Q: What does r²SCAN give for NiCs₂As₂ (No. 14)?
A: The D_calc is 3.92 g/cm^3, the energy above the convex hull of competing phases is 211 meV atom⁻¹, the cohesive energy per atom is 2.68 eV/atom and the D(EF) is 0.49 per eV per atom.

Q: What does r²SCAN give for SrTiB₂O₆ (No. 148) (absolute temperature 600 K)?
A: The third- to second-order force ratio F3/F2 in percent at classical thermal displacements is 19, the percent of heat-carrying phonon scattering due to four-phonon processes is 15 and the Wigner coherence term as a percentage of total κL is 20.

Task: estimate the PET-OMat-S (machine-learned potential) result for CdPt₂Fe (No. 123) (remark: without LO-TO splitting).
Answer: maximum zone-center phonon frequency (no LO-TO splitting) 242 cm⁻¹

Q: What does r²SCAN give for Zn₃Pd₂Mg₂ (No. 12)?
A: The shear elastic modulus is 24.8 GPa, the Young's modulus is 67.5 GPa, the Poisson's ratio σ is 0.36, the D_calc is 6.70 g/cm^3, the hydrostatic bulk modulus is 73.8 GPa and the universal elastic anisotropy index is 1.4.

Q: What does r²SCAN give for AgRu₂La₃ (No. 123)?
A: The elastic constant C11 is 127 GPa, the elastic constant C12 is 40.7 GPa, the elastic constant C13 is 51.5 GPa, the elastic constant C33 is 110 GPa, the elastic constant C44 is 11.9 GPa and the elastic constant C66 is 6.9 GPa.

Task: estimate the GGA-PBEsol result for ordered In₀.₅Al₀.₅P (No. 115) (+2% isotropic strain within the (001) plane).
Answer: ΔE vs. the undeformed cell 5.691 meV atom⁻¹ and direction-averaged in-plane stress σip (positive for tension) 1.984 GPa

Q: What does r²SCAN give for D019 Ni₃Zr (remark: metallic, and in good metals electrons carry most of the heat)?
A: The electronic contribution to the thermal conductivity at 300 K (Wiedemann–Franz law) is 34 W/(m·K), the Pugh's ductility index (B/G) is 2.42, the longitudinal wave velocity is 5.81 km/s, the transverse sound velocity is 3.00 km/s, the average sound velocity is 3.36 km/s, the characteristic Debye temperature Θ is 427 K and the glass limit of κ_lat is 1.2 W/(m·K).

Task: estimate the r²SCAN+rVV10 result for CaN2Br2 (C2/m).
Answer: distance to the convex hull 9 meV atom⁻¹, cohesive energy per atom 4.34 eV/atom and D_calc 2.64 g/cm^3

Q: What does HSE06 + spin-orbit coupling give for free carriers (electrons) in AgP₃S₆ (No. 13)?
A: The Seebeck coefficient α for a doping density of 1e+18/cm³ at 300 K is -599 uV/K, the Seebeck coefficient α for a doping density of 1e+19/cm³ at 300 K is -402 uV/K, the Seebeck coefficient α for a doping density of 1e+20/cm³ at 300 K is -210 uV/K and the Seebeck coefficient α for a doping density of 1e+21/cm³ at 300 K is -63 uV/K.

Q: What does HSEsol give for a (110) slab of Zn₃CoTi₄ (No. 123) (8.5 Å thick) (remark: doubtful: it includes the strain energy of another functional's geometry)?
A: The E_surf is 1.47 J/m².

Task: estimate the HSE result for In₂FeCl₈ (No. 12).
Answer: calculated direct gap Eg^dir 3.42 eV

Task: estimate the r²SCAN+rVV10 result for C₁₁H₁₀N₄O₃ (No. 2).
Answer: splitting of the top two valence bands 0.00 eV

Q: What does r²SCAN give for AuSb₂O₆ (No. 14)?
A: The elastic constant C46 is -8.9 GPa.

Q: What does GGA-PBEsol give for RhMo₂Ta₃ (No. 123)?
A: The lowest Γ-point phonon frequency excluding acoustic modes (imaginary reported as negative) is 70.73 cm⁻¹, the basal-plane ρe-ph at 300 K is 22.34 micro-ohm cm, the ρc (phonon-limited, 300 K) is 31.99 micro-ohm cm, the total EPC strength λ is 0.489 and the mean free path of electrons at 300 K is 7.161 nm.

Task: estimate the r²SCAN result for Al₉YCa₂ (No. 166).
Answer: DOS at EF 0.46 per eV per atom

Task: estimate the r²SCAN+U result for FeAgF₄ (No. 63).
Answer: elastic constant C11 198 GPa, elastic constant C12 42.1 GPa, elastic constant C13 40.2 GPa, elastic constant C22 64.8 GPa, elastic constant C23 39.8 GPa and elastic constant C33 166 GPa